Crystal	Theory	Cell volume [Å³]	Number of atoms in the cell
aragonite-type NdBO3	r²SCAN	235.0	20